BaPdSn₂ (space group R3̄m, #166); hybrid DFT (HSE06); theoretical energy band gap: 0.00 eV
HfFe₄Pd (space group F4̄3m, #216); DFT (LDA); D(E) averaged from about 0.2 eV below to about 0.2 eV above EF: 1.189 states/eV per atom; spin polarization around the Fermi energy: -21.30 %; highest spin moment of any atom: 1.536 μB
Fe₃RhSb₈ (space group P2/m, #10); DFT (r2SCAN); net μ_spin (SOC): 1.23 μB per formula unit
Cs₂Te (space group Pnma, #62); r2SCAN with spin–orbit coupling; magnitude of the valence-band spin splitting: 0.00 meV; k-linear spin-splitting coefficient of the valence band: 0.00 eV Å; magnitude of the conduction-band spin splitting: 0.00 meV; conduction-band spin-splitting coefficient α: 0.00 eV Å
Ni₂GaGeO₆ (space group R3, #146); r2SCAN+U; atomic volume: 9.5 Å3/atom
CdZnO2 (space group Cm); DFT (r2SCAN); VB1–VB2 splitting: 0.16 eV
Ca₄O₃ (space group P4/nmm, #129); DFT (r2SCAN); density: 2.68 g/cm^3; energy above the lowest-energy combination of other phases: 35 meV per atom; atomisation energy per atom: 5.13 eV/atom; DOS at the Fermi level: 0.17 per eV per atom
TlInCr₂O₈ (space group C2/m, #12); DFT (r2SCAN); hole effective mass along the c axis: 0.91 m₀; hole effective mass along b: 20 m₀; effective mass of holes normal to the (100) plane: 44 m₀
CsCl-type SmTl; DFT (r2SCAN); absorptive part of the interband relative permittivity at 0.5 eV: 21; absorptive part of the interband relative permittivity at 0.75 eV: 35; absorptive part of the interband relative permittivity at 1 eV: 47; absorptive part of the interband relative permittivity at 1.25 eV: 44; absorptive part of the interband relative permittivity at 1.5 eV: 36; absorptive part of the interband relative permittivity at 2 eV: 25
Ba₃Zn₉Ga₂ (space group Immm, #71); DFT (r2SCAN); number of 4p electrons per gallium atom in filled states: 3.2; occupied Ga 4p band centre relative to EF: -2.95 eV
Zn4BeS5 (space group I-4m2), interstitial S; r2SCAN with HSE06 band edges; unpaired-spin count for q = +2: 0.00; unpaired-spin count for q = +1: 1; unpaired-spin count for q = 0: 0.00; unpaired-spin count for q = -1: 1; unpaired-spin count for q = -2: 0.00
NaLiCeF₆ (space group P3̄1c, #163); DFT (r2SCAN); principal component of the electric field gradient at the sodium site: 0.23 ×10²¹ V/m²; quadrupole asymmetry parameter for sodium: 0.00; Na quadrupolar coupling magnitude: 0.568 MHz; Na NQR frequency ν_NQR (highest line): 0.284 MHz; principal component of the electric field gradient at the lithium site: -0.045 ×10²¹ V/m²; quadrupole asymmetry parameter for lithium: 0.00
Ti₅VCo₄ (space group P4/mmm, #123); DFT (r2SCAN); average interband ε₂ between 800 and 2500 nm: 30
C10H6Cl2N2S2 (space group P-1); r2SCAN+rVV10; 44 component of the elastic stiffness tensor in Voigt notation: 9.8 GPa; 55 component of the elastic stiffness tensor in Voigt notation: 7.3 GPa; 66 component of the elastic stiffness tensor in Voigt notation: 4.2 GPa; 14 component of the elastic stiffness tensor in Voigt notation: -0.5 GPa; 15 component of the elastic stiffness tensor in Voigt notation: 2.4 GPa; 16 component of the elastic stiffness tensor in Voigt notation: 1.4 GPa
Co2Ti3V(PO4)6 (space group P1); r2SCAN+U; vanadium site moment: 1.50 μB
Sc₄Pd₃In (space group Im3̄m, #229), (111) surface; DFT (r2SCAN); surface energy γ: 1.30 J m-2